Compound; Symmetry; Theory; Result
CsYTe2; R-3m; r²SCAN+rVV10; unit cell volume (hexagonal axes, Z = 3) 466.7 Å³
ZnO; #156; rigid-ion Morse (force field); "unit cell volume (Z = 5) 116.5 Å³; volume per atom 11.65 Å³"
Si2ON2; Imm2; r2SCAN meta-GGA; "unit cell volume (Z = 2) 119.6 Å³; volume per atom 11.96 Å³"
Ir2YP2; #129; DFT-LDA; "unit cell volume 156.4 Å³; number of atoms in the cell 10"
Cd2Cs4Se3S; #8; HSE06 hybrid DFT; unit cell volume (20 atoms) 767.7 Å³
MoMn2O6; #13; r²SCAN+U; "unit cell volume 822.2 Å³; number of atoms in the cell 72"
L10 FeNi; #123; GGA-PBE; "unit cell volume 22.72 Å³; number of formula units Z 1; volume per atom 11.36 Å³"
SrGeSb2O8; #12; GGA-PBEsol; unit cell volume (24 atoms) 341.4 Å³
PtFe7; #139; EAM (force field); "unit cell volume 185.0 Å³; number of formula units Z 2"
Hf3TaBi2P2; P3m1; SCAN+rVV10; unit cell volume (Z = 1) 161.2 Å³
PdBrCl; P21; rev-vdW-DF2; "unit cell volume 143.8 Å³; number of atoms in the cell 6; volume per atom 23.97 Å³"
Ga2MoTi3; #65; r2SCAN meta-GGA; "unit cell volume (12 atoms) 187.4 Å³; volume per atom 15.62 Å³"